Calculated properties

K2TiSi3O9 (R3) by r2SCAN -> powder d_eff 1.20 pm/V, max. d_SHG (all polarizations parallel) 1.78 pm/V, nonlinear optical Miller delta δM 0.204 pm/V
LaCoTeO6 (P312) by r2SCAN -> powder d_eff 2.79 pm/V, max. d_SHG (all polarizations parallel) 4.04 pm/V, nonlinear optical Miller delta δM 0.068 pm/V
AgMgPO4 (I-4, tetragonal) by r2SCAN -> powder d_eff 0.79 pm/V, max. d_SHG (all polarizations parallel) 1.08 pm/V, nonlinear optical Miller delta δM 0.181 pm/V
K2TiF6 (P63mc, hexagonal) by r2SCAN -> powder d_eff 0.08 pm/V, max. d_SHG (all polarizations parallel) 0.09 pm/V, nonlinear optical Miller delta δM 0.046 pm/V
tetragonal Cu2S by r2SCAN -> powder d_eff 0.00 pm/V, max. d_SHG (all polarizations parallel) 0.00 pm/V
PbB5O7F3 (Cmc21, orthorhombic) by r2SCAN -> powder d_eff 1.35 pm/V, max. d_SHG (all polarizations parallel) 2.08 pm/V, nonlinear optical Miller delta δM 0.307 pm/V